First-principles data

MgGa2Te4 in No. 166 by r2SCAN+rVV10 → unit cell volume (hexagonal axes) 640.7 Å³, number of atoms in the cell 21